Simulation summary

CaBPO5 [P3121, No. 152], electron carriers by r2SCAN + SOC -> Seebeck coefficient at 600 K (doping 1e+18 per cm³) -502 μV/K, Seebeck coefficient at 600 K (doping 1e+19 per cm³) -306 μV/K, Seebeck coefficient at 600 K (doping 1e+20 per cm³) -130 μV/K
Na2S [Pnma], holes by r2SCAN + SOC -> Seebeck coefficient at 600 K (doping 1e+18 per cm³) 778 μV/K, Seebeck coefficient at 600 K (doping 1e+19 per cm³) 580 μV/K, Seebeck coefficient at 600 K (doping 1e+20 per cm³) 385 μV/K, Seebeck coefficient at 600 K (doping 1e+21 per cm³) 208 μV/K
ZnIn2SnAs4 (zinc indium tin arsenide) [I-42m, No. 121], electron carriers by r2SCAN + SOC (remark: The undoped crystal's own electrons and holes change the coefficient by 10 μV/K or more up to 10¹⁸ per cm³ at 600 K and up to 10¹⁸ at 900 K, and the second set's often at heavier doping and lower temperature too. Those values hang on the gap, and on giving electrons and holes the same relaxation time. r2SCAN usually makes a gap too narrow. HSE06 gives these bands a gap of 0.49 eV) -> Seebeck coefficient at 600 K (doping 1e+18 per cm³) -123 μV/K, Seebeck coefficient at 600 K (doping 1e+19 per cm³) -67 μV/K
SnNb3S6 (tin niobium sulfide) [P6322, No. 182], electron carriers by r2SCAN + SOC (remark: The undoped crystal's own electrons and holes change the coefficient by 10 μV/K or more up to 10²¹ per cm³ at 300 K, up to 10²¹ at 600 K and up to 10²¹ at 900 K, and the second set's often at heavier doping and lower temperature too. Those values, of which some even have their sign reversed, hang on the overlap, and on giving electrons and holes the same relaxation time. r2SCAN can close a real gap. HSE06 gives these bands no gap) -> Seebeck coefficient at 600 K (doping 1e+18 per cm³) 28 μV/K, Seebeck coefficient at 600 K (doping 1e+19 per cm³) 28 μV/K, Seebeck coefficient at 600 K (doping 1e+20 per cm³) 29 μV/K, Seebeck coefficient at 600 K (doping 1e+21 per cm³) 36 μV/K